Simulation summary

When trigonal Pt₃SSe₃Te₂ (space group P3m1) is calculated with r2SCAN+D3(BJ), the unit cell volume is 199.3 Å³ and the number of formula units Z is 1.
When cadmium telluride (CdTe) is calculated with LDA, the unit cell volume (8 atoms) is 260.4 Å³.
We ran SevenNet-0 (machine-learned potential) on RbCaF3 (space group Pm-3m) and found that its unit cell volume (Z = 1) is 92.33 Å³ and its volume per atom is 18.47 Å³.
When monoclinic Ho₅Ni₃Be (space group C2/m) is calculated with r2SCAN, the unit cell volume (Z = 4) is 749.5 Å³ and the volume per atom is 20.82 Å³.
When SbO(AsO4) (space group C2/c) is calculated with r2SCAN, the unit cell volume (Z = 4) is 375.8 Å³ and the volume per atom is 13.42 Å³.
When corundum-type titanium(III) oxide (space group R-3c) is calculated with PBE, the unit cell volume (hexagonal axes) is 316.3 Å³ and the number of formula units Z is 6.
We ran GFN1-xTB (tight binding) on SnGe14Si (space group P3m1) and found that its unit cell volume is 393.8 Å³, its number of formula units Z is 1 and its volume per atom is 24.61 Å³.
When Ho2Pd2Pb (space group P4/mbm) is calculated with r2SCAN, the unit cell volume is 219.0 Å³ and the number of atoms in the cell is 10.
When orthorhombic InAt₂ (space group Pnna) is calculated with r2SCAN+rVV10, the unit cell volume (24 atoms) is 1076 Å³.
We ran r2SCAN+rVV10 on orthorhombic ZrSn₂Se₄ (space group Pbam) and found that its unit cell volume is 399.0 Å³ and its number of formula units Z is 2.
When Sc3PS2Br2 (space group Immm) is calculated with r2SCAN+rVV10, the unit cell volume (Z = 2) is 374.6 Å³.
We ran PBEsol on orthorhombic Y₈C₂BiPb₃ (space group Amm2) and found that its unit cell volume is 721.5 Å³ and its number of formula units Z is 2.
When trigonal ordered Cd₀.₅Zn₀.₅Se (space group P3m1) is calculated with PBE, the unit cell volume is 106.0 Å³ and the number of atoms in the cell is 4.
When tetragonal AgNdO₂ (space group I4₁/amd) is calculated with SevenNet-0 (machine-learned potential), the unit cell volume is 258.1 Å³ and the number of atoms in the cell is 16.
We ran r2SCAN+D3(BJ) on rhombohedral LiMgPt₃Si (space group R3m) and found that its unit cell volume (hexagonal axes) is 277.6 Å³ and its number of atoms in the cell is 18.
When orthorhombic scandium aluminate (ScAlO₃) (space group Pbcn) is calculated with PBEsol, the unit cell volume (40 atoms) is 482.8 Å³.
We ran MACE-MPA-0 (machine-learned potential) on orthorhombic Mg₃RhGa₂ (space group Immm) (remark: doubtful: it relaxed to a cell whose proportions differ from the given one's by over 8%) and found that its unit cell volume is 219.6 Å³, its number of formula units Z is 2 and its volume per atom is 18.30 Å³.
We ran r2SCAN on triclinic Lu₄Zr₃O₁₂ (space group P-1) and found that its unit cell volume is 481.5 Å³, its number of formula units Z is 2 and its volume per atom is 12.67 Å³.
We ran rVV10 on rhombohedral GST124 (GeSb₂Te₄) (space group R3m) and found that its unit cell volume (hexagonal axes, 21 atoms) is 687.9 Å³ and its volume per atom is 32.76 Å³.
When trigonal Si₉C₇ (space group P3m1) is calculated with rev-vdW-DF2, the unit cell volume (Z = 1) is 186.3 Å³ and the volume per atom is 11.65 Å³.
We ran r2SCAN on orthorhombic magnesium aluminate (MgAl₂O₄) (space group Cmcm) and found that its unit cell volume (Z = 4) is 237.6 Å³.
We ran HSE06 on tetragonal ordered Ge₀.₇₅Si₀.₂₅ (space group P-4m2) and found that its unit cell volume (4 atoms) is 88.56 Å³ and its volume per atom is 22.14 Å³.
When hexagonal Ba₂Ca₃Si₇ (space group P-62m) is calculated with r2SCAN, the unit cell volume is 296.4 Å³ and the number of formula units Z is 1.
When tetragonal VGaRu₂ (space group P4/mmm) is calculated with LDA, the unit cell volume is 51.76 Å³ and the number of atoms in the cell is 4.
We ran r2SCAN on orthorhombic AgCdSb₂O₇ (space group Imma) and found that its unit cell volume is 548.7 Å³ and its number of formula units Z is 4.
When monoclinic AgAuGeO₂ (space group C2/c) is calculated with PBEsol, the unit cell volume (Z = 4) is 308.4 Å³.
When SnSiO4 (space group I41/amd) is calculated with PET-MAD-S 1.6 (machine-learned potential), the unit cell volume (24 atoms) is 254.6 Å³.
When Ta7W (space group P-4m2) is calculated with r2SCAN, the unit cell volume (8 atoms) is 145.3 Å³.
We ran r2SCAN on tetragonal La₂Pd₃AuSn₄ (space group P-4m2) and found that its unit cell volume (10 atoms) is 230.6 Å³.
When YbBeO2 (space group I-42d) is calculated with r2SCAN, the unit cell volume is 166.1 Å³ and the number of atoms in the cell is 16.
We ran r2SCAN on TlAgBaF6 (space group P312) and found that its unit cell volume is 173.0 Å³ and its number of formula units Z is 1.
We ran PBEsol on tetragonal In₂GaAlS₄ (space group I-4) and found that its unit cell volume is 375.7 Å³, its number of formula units Z is 2 and its volume per atom is 23.48 Å³.